Computed values

crystal & symmetry & theory & remark & net magnetic moment per formula unit [μB] \\
\hline
Fe₅Pb & P-3m1, trigonal & DFT (LDA) & another spin order may be lower & 11.63 \\
Cs₂MnF₅ & P4/mmm, tetragonal & r2SCAN+U+rVV10 & - & 0.00 \\
AgVP₂Se₆ & P1, triclinic & r2SCAN+rVV10 & - & 2.0 \\
K₂LiBi & Cmcm, orthorhombic & DFT-r2SCAN & - & 0.00 \\
Ti3SiC2 & P63/mmc & BEEF-vdW & - & 0.00 \\
LiB₂N₂I & Imm2, orthorhombic & rev-vdW-DF2 & - & 0.00 \\
delta-rubidium triiodoplumbate & - & HSE06+D3 & - & 0.00 \\
FeIr₄AgGa₂ & P4/mmm, tetragonal & SCAN+rVV10 & another spin order may be lower & 4.23 \\
Na2La2Th5 & P-3m1 & r2SCAN+rVV10 & - & 0.00 \\
K₄Te₂(CO₃) & Pmmn, orthorhombic & DFT-r2SCAN & - & 0.00 \\
rock-salt thorium monoselenide & - & r2SCAN+rVV10 & - & 0.00 \\
Cs₂Rb₆VO₆ & P6₃cm, hexagonal & DFT-r2SCAN & - & 0.32 \\
scandium oxide chloride & Pmmn, orthorhombic & HSE06+D3 & - & 0.00 \\
HgMn₂SeTe₂ & P3m1, trigonal & DFT (LDA) & not the ground state & 9.65 \\
pyrochlore gadolinium zirconate & - & DFT-r2SCAN & - & 0.00 \\
Ba3Sc2HfO8 & P4/mmm & DFT-r2SCAN & - & 0.00 \\
Sr₂CaRuO₆ & I4/m, tetragonal & DFT (LDA) & other calculations of this phase find no net moment & 1.68 \\
Na₂Ba₄C₁₂H₇ & P-3m1, trigonal & DFT-r2SCAN & - & 0.00 \\
HfNb₃Zn & P4mm, tetragonal & DFT-r2SCAN & - & 0.00 \\
NiRh₂IrAl₄ & R-3m, rhombohedral & DFT-r2SCAN & - & 1.14 \\
MnCoB₈ & P2/m, monoclinic & PW91 & - & 1.02 \\
LiMnRuO4 & P3121 & r2SCAN+U & the magnetic order is undecided & 2.00 \\
filled skutterudite CeRu₄P₁₂ & - & rev-vdW-DF2 & - & 0.00 \\
Mg3AuAl3Ge2 & P-62m & DFT-r2SCAN & - & 0.00 \\